Simulation summary

At the DFT (r2SCAN) level, the (001) surface of Sc2Ta3C4 (C2/m) (20.6 Å film) shows a near-Fermi-level density of states (DOS, window half-width ≈ 0.2 eV) of 0.305 states/eV per atom.
According to DFT (r2SCAN), tetragonal Pd2RuSc3 (#123) has a near-Fermi-level density of states (DOS, window half-width ≈ 0.2 eV) of 0.518 states/eV per atom, a directionally averaged bare plasma frequency of 5.201 eV, an intraband plasma frequency ω_p (E ∥ ab) of 4.626 eV, a c-axis Drude plasma frequency of 6.194 eV, a direction-averaged ρλ of 11.10 10⁻¹⁶ Ω m² and a (ρλ)_ab of 14.13 10⁻¹⁶ Ω m².
At the DFT (PBEsol) level, trigonal N4NbTaTi2 (#156) shows a near-Fermi-level density of states (DOS, window half-width ≈ 0.2 eV) of 0.453 states/eV per atom, a G_VRH of 53.17 GPa, a VRH Young's modulus of 148.0 GPa, a second-order elastic constant C11 of 295.7 GPa, a second-order elastic constant C12 of 176.5 GPa and a second-order elastic constant C13 of 188.4 GPa.
According to AM05, tetragonal AsSc4Se3 (#139) has a near-Fermi-level density of states (DOS, window half-width ≈ 0.2 eV) of 0.489 states/eV per atom.
At the BEEF-vdW level, the (100) surface of Zr8Au (I4/mmm) (14.3 Å film) shows a near-Fermi-level density of states (DOS, window half-width ≈ 0.2 eV) of 1.343 states/eV per atom.
According to DFT (LDA), tetragonal BaIn6Si2 (#123) (on the lattice of BaIn6Al2) has a near-Fermi-level density of states (DOS, window half-width ≈ 0.2 eV) of 0.492 states/eV per atom.
At the r²SCAN+rVV10 level, Ta2V2C3 (R3m) shows a near-Fermi-level density of states (DOS, window half-width ≈ 0.2 eV) of 0.422 states/eV per atom.
At the AM05 level, PdNi3Au3In3 (P3m1) (-2.4% biaxial strain in the (0001) plane) shows a near-Fermi-level density of states (DOS, window half-width ≈ 0.2 eV) of 0.527 states/eV per atom.
At the DFT (r2SCAN) level, orthorhombic AlB3P2Sb2 (#35) shows a near-Fermi-level density of states (DOS, window half-width ≈ 0.2 eV) of 0.016 states/eV per atom.
At the r²SCAN+rVV10 level, B2 IrAl (Pm-3m) (+1.5% biaxial strain in the (111) plane) (remark: doubtful) shows a near-Fermi-level density of states (DOS, window half-width ≈ 0.2 eV) of 0.271 states/eV per atom and a ⟨v_F⟩ of 4.432 10⁵ m/s.
According to DFT (r2SCAN), GaB2 (P6/mmm) has a near-Fermi-level density of states (DOS, window half-width ≈ 0.2 eV) of 0.147 states/eV per atom.
At the optB88-vdW level, trigonal SSe3SnTi (#156) shows a near-Fermi-level density of states (DOS, window half-width ≈ 0.2 eV) of 0.129 states/eV per atom.
At the mTASK level, the (110) face of tetragonal AlCa3Mg2 (#123) (5.4 Å film) shows a near-Fermi-level density of states (DOS, window half-width ≈ 0.2 eV) of 0.635 states/eV per atom.
According to SCAN, ZrTaNi2Au2Al2 (P3m1) has a near-Fermi-level density of states (DOS, window half-width ≈ 0.2 eV) of 0.410 states/eV per atom.
At the r²SCAN+D4 level, rhombohedral BiCuIn2 (#160) shows a near-Fermi-level density of states (DOS, window half-width ≈ 0.2 eV) of 0.426 states/eV per atom and a ⟨v_F⟩ of 9.119 10⁵ m/s.
At the LDA+SOC level, tetragonal Al2CoCu (#123) shows a near-Fermi-level density of states (DOS, window half-width ≈ 0.2 eV) of 0.519 states/eV per atom.
According to DFT (PBEsol), the (100) face of tetragonal CaGeNi (#129) (10.3 Å film) has a near-Fermi-level density of states (DOS, window half-width ≈ 0.2 eV) of 0.801 states/eV per atom.
According to DFT (PBEsol), the (100) face of tetragonal AsIn2Sb (#129) (11.3 Å film) has a near-Fermi-level density of states (DOS, window half-width ≈ 0.2 eV) of 0.436 states/eV per atom.
At the DFT (r2SCAN) level, monoclinic Cu3GaY2 (#8) shows a near-Fermi-level density of states (DOS, window half-width ≈ 0.2 eV) of 0.599 states/eV per atom, a directionally averaged bare plasma frequency of 3.480 eV and a direction-averaged ρλ of 17.62 10⁻¹⁶ Ω m².
At the rev-vdW-DF2 level, HgSnS2 (Amm2) (on the lattice of PbSnS2) shows a near-Fermi-level density of states (DOS, window half-width ≈ 0.2 eV) of 0.353 states/eV per atom and a ⟨v_F⟩ of 3.495 10⁵ m/s.
At the DFT (PBEsol) level, orthorhombic CuSi (#71) shows a near-Fermi-level density of states (DOS, window half-width ≈ 0.2 eV) of 0.258 states/eV per atom, a ⟨v_F⟩ of 8.453 10⁵ m/s, a G_VRH of 54.16 GPa, a VRH Young's modulus of 142.6 GPa, a VRH Poisson's ratio of 0.317 and a polycrystalline longitudinal sound velocity of 6.026 km/s.
At the v2-sregTM level, the (001) face of orthorhombic Ag3Au2 (#71) (7.2 Å film) shows a near-Fermi-level density of states (DOS, window half-width ≈ 0.2 eV) of 0.290 states/eV per atom.
At the SG4 level, hexagonal IrMg3Pt2Y3 (#189) shows a near-Fermi-level density of states (DOS, window half-width ≈ 0.2 eV) of 0.651 states/eV per atom.
At the hybrid DFT (HSE06) level, trigonal GePt2Zn2 (#164) shows a near-Fermi-level density of states (DOS, window half-width ≈ 0.2 eV) of 0.290 states/eV per atom.
According to DFT (r2SCAN), orthorhombic Si2Ta (#70) (+2.25% shear strain between [100] and [001]) has a near-Fermi-level density of states (DOS, window half-width ≈ 0.2 eV) of 0.238 states/eV per atom, a strain energy E_s of 3.494 meV/atom and a shear component of the stress tensor of 3.379 GPa.
According to hybrid DFT (HSE06), cubic Cd3MgO (#221) has a near-Fermi-level density of states (DOS, window half-width ≈ 0.2 eV) of 0.346 states/eV per atom, a second-order elastic constant C11 of 60.51 GPa, a second-order elastic constant C12 of 61.51 GPa and a second-order elastic constant C44 of 16.34 GPa.
At the DFT (PBEsol) level, hexagonal Ga2Sc (#191) shows a near-Fermi-level density of states (DOS, window half-width ≈ 0.2 eV) of 0.401 states/eV per atom, a ⟨v_F⟩ of 5.570 10⁵ m/s, a directionally averaged bare plasma frequency of 4.761 eV, an intraband plasma frequency ω_p (E ∥ ab) of 4.183 eV, a c-axis Drude plasma frequency of 5.746 eV and a direction-averaged ρλ of 14.18 10⁻¹⁶ Ω m².
According to OFR2, orthorhombic B4Ta3 (#71) (+1.5% uniaxial strain along [001]) has a near-Fermi-level density of states (DOS, window half-width ≈ 0.2 eV) of 0.263 states/eV per atom.
At the rev-vdW-DF2 level, hexagonal AgLuSi (#189) shows a near-Fermi-level density of states (DOS, window half-width ≈ 0.2 eV) of 0.147 states/eV per atom.
According to DFT (LDA), monoclinic AlAsIn3N3 (#6) has a near-Fermi-level density of states (DOS, window half-width ≈ 0.2 eV) of 0.097 states/eV per atom.
According to DFT (PBEsol), orthorhombic AlGaGe2Sr2Zn4 (#38) has a near-Fermi-level density of states (DOS, window half-width ≈ 0.2 eV) of 0.236 states/eV per atom.
At the DFT (PBEsol) level, orthorhombic Ca2MgRh2 (#71) shows a near-Fermi-level density of states (DOS, window half-width ≈ 0.2 eV) of 0.519 states/eV per atom, a G_VRH of 29.97 GPa, a VRH Young's modulus of 78.57 GPa, a VRH Poisson's ratio of 0.311, a polycrystalline longitudinal sound velocity of 4.695 km/s and an aggregate shear-wave velocity V_S of 2.460 km/s.